First-principles data

LaBiSnO6 (space group P-31c) by DFT (r2SCAN) => m*_DOS (electrons) 0.61 m_0, NC (300 K) 1.2e+19 cm⁻³, CB1–CB2 separation 0.43 eV, hole eff. mass 3.8 m_0, m*_DOS,h 13 m_0, NV (300 K) 1.1e+21 cm⁻³
trigonal TaFe3Ba3Si2O14 (space group P321, no. 150) by r²SCAN+U => m*_DOS (electrons) 6.2 m_0, NC (300 K) 3.9e+20 cm⁻³, energy difference from the first conduction band to the next with the same spin 0.01 eV, energy separation to the opposite-spin conduction band minimum 0.10 eV, hole eff. mass 5.4 m_0, m*_DOS,h 2.8 m_0
rhombohedral Hf3Rb2OF12 (space group R-3m, no. 166) by DFT (r2SCAN) => m*_DOS (electrons) 27 m_0, NC (300 K) 3.5e+21 cm⁻³, CB1–CB2 separation 0.00 eV, hole eff. mass 37 m_0, m*_DOS,h 19 m_0, NV (300 K) 2.1e+21 cm⁻³
trigonal TaBiCaO6 (space group P-31c, no. 163) by DFT (r2SCAN) => m*_DOS (electrons) 1.2 m_0, NC (300 K) 3.2e+19 cm⁻³, CB1–CB2 separation 0.00 eV, hole eff. mass 5.0 m_0, m*_DOS,h 11 m_0, NV (300 K) 8.5e+20 cm⁻³
Mg(IO3)2 (space group P21) by DFT (r2SCAN) => m*_DOS (electrons) 2.2 m_0, NC (300 K) 8.1e+19 cm⁻³, CB1–CB2 separation 0.23 eV, hole eff. mass 5.7 m_0, m*_DOS,h 7.8 m_0, NV (300 K) 5.5e+20 cm⁻³
trigonal MgDyCsCl6 (space group P312, no. 149) by r²SCAN+rVV10 => m*_DOS (electrons) 4.2 m_0, NC (300 K) 2.2e+20 cm⁻³, CB1–CB2 separation 0.15 eV, hole eff. mass 5.2 m_0, m*_DOS,h 12 m_0, NV (300 K) 1e+21 cm⁻³
trigonal cesium scandium molybdate (CsScMo2O8) (space group P-3m1, no. 164) by DFT (r2SCAN) => m*_DOS (electrons) 2.4 m_0, NC (300 K) 9.1e+19 cm⁻³, CB1–CB2 separation 0.00 eV, hole eff. mass 4.1 m_0, m*_DOS,h 8.4 m_0, NV (300 K) 6.1e+20 cm⁻³
orthorhombic HfCa2O4 (space group Pbam, no. 55) by DFT (r2SCAN) => m*_DOS (electrons) 0.76 m_0, NC (300 K) 1.6e+19 cm⁻³, CB1–CB2 separation 0.32 eV, hole eff. mass 2.7 m_0, m*_DOS,h 3.4 m_0, NV (300 K) 1.6e+20 cm⁻³
Li2P2Se6 (space group C2/m) by DFT (r2SCAN) => m*_DOS (electrons) 2.4 m_0, NC (300 K) 9.2e+19 cm⁻³, CB1–CB2 separation 0.73 eV, hole eff. mass 0.91 m_0, m*_DOS,h 1.4 m_0, NV (300 K) 4.1e+19 cm⁻³
rhombohedral TiAg3Y3Se8 (space group R-3m, no. 166) by r²SCAN+rVV10 => m*_DOS (electrons) 4.3 m_0, NC (300 K) 2.3e+20 cm⁻³, CB1–CB2 separation 0.00 eV, hole eff. mass 0.57 m_0, m*_DOS,h 2.7 m_0, NV (300 K) 1.1e+20 cm⁻³
hexagonal K2BO3 (space group P6_3/mmc, no. 194) by DFT (r2SCAN) => m*_DOS (electrons) 7.5 m_0, NC (300 K) 5.2e+20 cm⁻³, energy difference from the first conduction band to the next with the same spin 0.00 eV, hole eff. mass 9.4 m_0, m*_DOS,h 13 m_0, NV (300 K) 1.2e+21 cm⁻³
triclinic OsTl3Br7 (space group P1, no. 1) by r²SCAN+rVV10 => m*_DOS (electrons) 3.7 m_0, NC (300 K) 1.8e+20 cm⁻³, energy difference from the first conduction band to the next with the same spin 0.07 eV, hole eff. mass 5.1 m_0, m*_DOS,h 6.5 m_0, NV (300 K) 4.2e+20 cm⁻³
Sr3ScCrO6 (space group R-3c) by r²SCAN+U => m*_DOS (electrons) 4.6 m_0, NC (300 K) 2.5e+20 cm⁻³, energy difference from the first conduction band to the next with the same spin 0.20 eV, hole eff. mass 13 m_0, m*_DOS,h 18 m_0, NV (300 K) 1.9e+21 cm⁻³
CsCeS2F (space group P21/m) by r²SCAN+rVV10 => m*_DOS (electrons) 29 m_0, NC (300 K) 3.9e+21 cm⁻³, CB1–CB2 separation 0.00 eV, hole eff. mass 3.9 m_0, m*_DOS,h 8.3 m_0, NV (300 K) 6e+20 cm⁻³
BaCu(TeO3)2 (space group C2/c) by DFT (r2SCAN) => m*_DOS (electrons) 21 m_0, NC (300 K) 2.4e+21 cm⁻³, energy difference from the first conduction band to the next with the same spin 0.01 eV, m*_DOS,h 16 m_0, NV (300 K) 1.6e+21 cm⁻³, separation of the two highest valence bands in the VBM spin channel 0.00 eV
CaPtP2O7 (space group Imma) by DFT (r2SCAN) => m*_DOS (electrons) 6.2 m_0, NC (300 K) 3.9e+20 cm⁻³, CB1–CB2 separation 0.25 eV, hole eff. mass 0.47 m_0, m*_DOS,h 4.9 m_0, NV (300 K) 2.7e+20 cm⁻³
orthorhombic MoCdTlF7 (space group Cmcm, no. 63) by r²SCAN+U => m*_DOS (electrons) 3.1 m_0, NC (300 K) 1.4e+20 cm⁻³, energy difference from the first conduction band to the next with the same spin 0.00 eV, energy separation to the opposite-spin conduction band minimum 0.61 eV, hole eff. mass 12 m_0, m*_DOS,h 8.7 m_0
Er2B2O5Cl2 (space group Pbam) by DFT (r2SCAN) => m*_DOS (electrons) 1.4 m_0, NC (300 K) 4.1e+19 cm⁻³, CB1–CB2 separation 0.00 eV, hole eff. mass 18 m_0, m*_DOS,h 15 m_0, NV (300 K) 1.5e+21 cm⁻³
trigonal dicesium hexachloroplutonate (Cs2PuCl6) (space group P-3m1, no. 164) by r²SCAN+rVV10 => m*_DOS (electrons) 11 m_0, NC (300 K) 9.7e+20 cm⁻³, energy difference from the first conduction band to the next with the same spin 0.13 eV, energy separation to the opposite-spin conduction band minimum 1.06 eV, hole eff. mass 4.3 m_0, m*_DOS,h 4.9 m_0
monoclinic lithium metavanadate (space group C2/c, no. 15) by DFT (r2SCAN) => m*_DOS (electrons) 8.5 m_0, NC (300 K) 6.2e+20 cm⁻³, CB1–CB2 separation 0.03 eV, hole eff. mass 6.1 m_0, m*_DOS,h 10 m_0, NV (300 K) 8e+20 cm⁻³
orthorhombic cobalt(III) phosphate (CoPO4) (space group C222_1, no. 20) by r²SCAN+U => m*_DOS (electrons) 11 m_0, NC (300 K) 9.2e+20 cm⁻³, energy difference from the first conduction band to the next with the same spin 0.62 eV, hole eff. mass 3.3 m_0, m*_DOS,h 4.5 m_0, NV (300 K) 2.4e+20 cm⁻³
rhombohedral gadolinium iodide (GdI3) (space group R-3, no. 148) by r²SCAN+rVV10 => m*_DOS (electrons) 46 m_0, NC (300 K) 7.8e+21 cm⁻³, energy difference from the first conduction band to the next with the same spin 0.01 eV, hole eff. mass 1.1 m_0, m*_DOS,h 1.7 m_0, NV (300 K) 5.5e+19 cm⁻³
monoclinic MnCr3P4O16 (space group Pm, no. 6) by r²SCAN+U => m*_DOS (electrons) 3.9 m_0, NC (300 K) 1.9e+20 cm⁻³, energy difference from the first conduction band to the next with the same spin 1.34 eV, energy separation to the opposite-spin conduction band minimum 1.25 eV, hole eff. mass 3.3 m_0, m*_DOS,h 2.3 m_0
monoclinic PdLiNaF5 (space group C2/c, no. 15) by DFT (r2SCAN) => m*_DOS (electrons) 22 m_0, NC (300 K) 2.5e+21 cm⁻³, energy difference from the first conduction band to the next with the same spin 0.00 eV, hole eff. mass 2.3 m_0, m*_DOS,h 8.5 m_0, NV (300 K) 6.3e+20 cm⁻³
monoclinic In2K4Si8O21 (space group P2_1/c, no. 14) by DFT (r2SCAN) => m*_DOS (electrons) 0.53 m_0, NC (300 K) 9.7e+18 cm⁻³, CB1–CB2 separation 0.90 eV, hole eff. mass 21 m_0, m*_DOS,h 14 m_0, NV (300 K) 1.3e+21 cm⁻³
orthorhombic InCuBaSe3 (space group Cmcm, no. 63) by r²SCAN+rVV10 => m*_DOS (electrons) 0.14 m_0, NC (300 K) 1.3e+18 cm⁻³, CB1–CB2 separation 1.28 eV, hole eff. mass 1.4 m_0, m*_DOS,h 2.7 m_0, NV (300 K) 1.1e+20 cm⁻³
hexagonal lanthanum magnesium hexaaluminate (LaMgAl11O19) (space group P6_3mc, no. 186) by DFT (r2SCAN) => m*_DOS (electrons) 30 m_0, NC (300 K) 4e+21 cm⁻³, CB1–CB2 separation 0.00 eV, hole eff. mass 2.0 m_0, m*_DOS,h 3.6 m_0, NV (300 K) 1.7e+20 cm⁻³
rhombohedral Np2H4S (space group R-3m, no. 166) by DFT (r2SCAN) => m*_DOS (electrons) 1.0 m_0, NC (300 K) 2.5e+19 cm⁻³, energy difference from the first conduction band to the next with the same spin 0.73 eV, hole eff. mass 15 m_0, m*_DOS,h 16 m_0, NV (300 K) 1.6e+21 cm⁻³
orthorhombic selenium monosulfide (SeS) (space group P2_12_12_1, no. 19) by r²SCAN+rVV10 => m*_DOS (electrons) 2.0 m_0, NC (300 K) 6.9e+19 cm⁻³, CB1–CB2 separation 0.01 eV, hole eff. mass 1.5 m_0, m*_DOS,h 3.2 m_0, NV (300 K) 1.4e+20 cm⁻³
orthorhombic PdTlRbBr4 (space group Pmmm, no. 47) by r²SCAN+rVV10 => m*_DOS (electrons) 1.2 m_0, NC (300 K) 3.2e+19 cm⁻³, CB1–CB2 separation 3.31 eV, hole eff. mass 2.2 m_0, m*_DOS,h 3.9 m_0, NV (300 K) 2e+20 cm⁻³
tetragonal InMn2AgSe4 (space group I-42m, no. 121) by r²SCAN+rVV10 => m*_DOS (electrons) 0.24 m_0, NC (300 K) 3e+18 cm⁻³, energy difference from the first conduction band to the next with the same spin 1.00 eV, hole eff. mass 2.9 m_0, m*_DOS,h 4.7 m_0, NV (300 K) 2.6e+20 cm⁻³
TlHgInCl2 (space group P21/m) by r²SCAN+rVV10 => m*_DOS (electrons) 1.7 m_0, NC (300 K) 5.5e+19 cm⁻³, CB1–CB2 separation 0.08 eV, hole eff. mass 1.3 m_0, m*_DOS,h 1.8 m_0, NV (300 K) 6.3e+19 cm⁻³